Computed values

r²SCAN gives the point defect v_O[0] in Mg3IrO6 in R-3 (oxygen-rich environment) a formation energy E_f of 2.84 eV.
GGA-PBEsol gives the point defect Au_Ge[0] in Ca3AuIn3Ge2 in P31m (27-site supercell, all Δμ = 0 relative to the elemental phases) a formation energy E_f of -0.25 eV.
SevenNet-0 (machine-learned potential) gives the point defect v_Mo[0] (site 1 of 3) in TiMo6CrN8 in P-1 (32-site supercell, all Δμ = 0 relative to the elemental phases) a formation energy E_f of 1.64 eV.
LDA predicts that the point defect v_Cl[0] in Rb2MnHgCl6 in R-3 (30-site supercell, all Δμ = 0 relative to the elemental phases) (remark: not the ground state; doubtful: it includes the strain energy of another functional's geometry) has a formation energy E_f of 1.86 eV.
r2SCAN+SOC predicts that the point defect Hf_Zr[0] in Hf2ZrAgN in P4/mmm (30-site supercell, all Δμ = 0 relative to the elemental phases) (remark: doubtful: it includes the strain energy of another functional's geometry) has a formation energy E_f of 0.11 eV.
HSE predicts that a neutral B interstitial in MgPd2Cu in P4/mmm (32-atom cell, from the pure elements) (remark: doubtful: it includes the strain energy of another functional's geometry) has a formation energy E_f of 0.45 eV.
HSE gives the point defect Cd_Te[0] (next to 6 Pb) in Pb5CdSe3Te3 in P1 (24-site supercell, all Δμ = 0 relative to the elemental phases) (remark: doubtful: it includes the strain energy of another functional's geometry) a formation energy E_f of 2.48 eV.
TM gives the point defect Ni_Ti[0] in TiCo2NiSi2 in Pmn2_1 (24-site supercell, all Δμ = 0 relative to the elemental phases) (remark: doubtful: it includes the strain energy of another functional's geometry) a formation energy E_f of 1.19 eV.
r²SCAN gives the point defect v_Rh[0] (10-fold site) in La3Rh9B2Ge in P-3m1 (30-site supercell, all Δμ = 0 relative to the elemental phases) a formation energy E_f of 0.22 eV.
r²SCAN predicts that the point defect v_O[0] in BaNb8O14 in Pbam (Wyckoff site 4h, x = 0.23, y = 0.68, z = 0.5, oxygen-rich growth) has a formation energy E_f of 5.08 eV.
HSE06+D3(BJ) gives the point defect Si_i[0] in SiTe2 in C2/c (36-atom host supercell, Te-rich regime) (remark: doubtful: it includes the strain energy of another functional's geometry) a formation energy E_f of 2.10 eV.
r2SCAN+D3(BJ)-ATM gives a neutral Zn vacancy (site 4 of 4) in Rh2PdZn9 in P4/mmm (48-atom cell, from the pure elements) a formation energy E_f of 1.00 eV.
MACE-MPA-0 (machine-learned potential) gives the point defect v_La[0] in LaHfNbN3 in P2_1/m (24-site supercell, all Δμ = 0 relative to the elemental phases) a formation energy E_f of 3.63 eV.
PET-OMat-S (machine-learned potential) predicts that the point defect v_Ni[0] (site 3 of 4) in Pt2PdNi9 in P4/mmm (48-site supercell, all Δμ = 0 relative to the elemental phases) has a formation energy E_f of 1.34 eV.
HSE gives the point defect v_S[0] (site 5 of 8) in a sheet of HfNbSn2S8 (36-site supercell, all Δμ = 0 relative to the elemental phases) (remark: doubtful: it includes the strain energy of another functional's geometry) a formation energy E_f of 1.94 eV.
r²SCAN predicts that a neutral Ga vacancy in Heusler ScCu2Ga in Fm-3m (Ga-rich) (remark: ends as Cu on Ga's site beside a vacancy of Cu) has a formation energy E_f of 1.30 eV.